Simulation summary

Compound; Symmetry; Method; Remark; Result
2H-AlCuO2; -; DFT (LDA); -; volume of the unit cell (8 atoms) 76.90 Å³
In2NdRh; Cmcm; DFT-PBEsol; -; "unit-cell volume (Z = 4) 350.9 Å³; volume per atom 21.93 Å³"
BaHfO6SrTi; P4/mmm; MACE-MPA-0+D3(BJ) (machine-learned potential); -; "unit-cell volume 267.0 Å³; number of formula units Z 2; volume per atom 13.35 Å³"
BiInS2; P2_1/m; r²SCAN+rVV10; -; "conventional cell volume (8 atoms) 211.1 Å³; volume per atom 26.39 Å³"
Ge2LaRu3; P6/mmm; DFT-r2SCAN; -; "conventional cell volume (6 atoms) 105.2 Å³; volume per atom 17.54 Å³"
Mo3S8V; Pmm2; GFN1-xTB (tight binding); doubtful: it relaxed to a cell whose proportions differ from the given one's by over 8%; "unit cell volume 206.0 Å³; number of atoms in the cell 12; volume per atom 17.17 Å³"
Ca2PbO3; P-3m1; SevenNet-0+D3(BJ) (machine-learned potential); -; "unit cell volume 89.93 Å³; number of atoms in the cell 6"
Ge5SiSn2; P3m1; DFT-r2SCAN; -; "unit cell volume 203.5 Å³; number of formula units Z 1"
Bi2CaCdN2Sr4; P4/mmm; DFT-PBEsol; -; "cell volume 254.3 Å³; number of formula units Z 1; volume per atom 25.43 Å³"
CoNb5Zn4; P4/mmm; r²SCAN+rVV10; -; unit-cell volume (10 atoms) 154.6 Å³
AlAsGa2P2; I4/mmm; PBEsol+D3(BJ); -; "cell volume V 199.5 Å³; number of formula units Z 2"
Ag2ZnSiS4; I-4; DFT-PBEsol; -; "unit-cell volume 322.5 Å³; number of formula units Z 2; volume per atom 20.16 Å³"
Al2Au2SrZn; C2/m; DFT-r2SCAN; -; unit cell volume (Z = 2) 249.1 Å³
GeSb2Se2Te2; Imm2; DFT-PBE; -; "unit cell volume 428.4 Å³; number of formula units Z 2"
Ag3Au5Ca2In4Mg2; Cm; DFT-r2SCAN; -; volume of the conventional unit cell (Z = 2) 655.9 Å³
NaAlO2; I-42d; optB88-vdW; -; "cell volume (16 atoms) 197.1 Å³; volume per atom 12.32 Å³"
Pb4Ge2S3Se3; C2/m; DFT-HSE06; -; "volume of the unit cell (24 atoms) 627.2 Å³; volume per atom 26.13 Å³"
CrNiRh6; P4/mmm; DFT-r2SCAN; -; "volume of the unit cell 106.6 Å³; number of formula units Z 1"
Bi2ClLaO4; P4/mmm; DFT-r2SCAN; -; "unit cell volume 143.1 Å³; number of atoms in the cell 8; volume per atom 17.89 Å³"
CaHfO6PbTi; I-4; DFT-PBE; -; "conventional cell volume 255.7 Å³; number of atoms in the cell 20"
Cl5CsSn2; I4/mcm; r²SCAN+rVV10; -; "unit cell volume 960.6 Å³; number of atoms in the cell 32"
Fe2MnNiB2; Fmm2; PET-OMat-S (machine-learned potential); -; "volume of the conventional unit cell (Z = 4) 219.5 Å³; volume per atom 9.145 Å³"
Cl2CsIn; Cmcm; PET-MAD-S 1.6 (machine-learned potential); -; "unit cell volume 569.9 Å³; number of formula units Z 4; volume per atom 35.62 Å³"
ordered BaZr0.5Ti0.5O3; Fm-3m; DFT-HSE06; -; unit-cell volume (40 atoms) 543.7 Å³
Ni6GaAs; P4/mmm; PET-OMat-S (machine-learned potential); -; unit-cell volume (8 atoms) 91.37 Å³
Ir2Pt7B; R3m; r²SCANh; -; "cell volume (hexagonal axes) 426.3 Å³; number of formula units Z 3"
As2CoKMn; I-4m2; DFT-PBEsol; -; cell volume (10 atoms) 193.8 Å³
Hf2N4Zr3; P-3m1; DFT-PBEsol; -; volume of the unit cell (9 atoms) 116.2 Å³
Li3Cu; Fm-3m; WC; -; "unit cell volume 239.9 Å³; number of formula units Z 4"
frankdicksonite (BaF2); -; HSEsol; -; "unit cell volume 230.0 Å³; number of formula units Z 4"
CoTaTi; Fmmm; DFT-r2SCAN; -; unit cell volume (Z = 8) 359.0 Å³
Au4CuGa; Cmmm; DFT-r2SCAN; -; unit cell volume (Z = 2) 193.4 Å³